r2SCAN+rVV10 run on SnCu2PS4F in P21, No. 4 finished: volume per atom = 20.3 Å^3/atom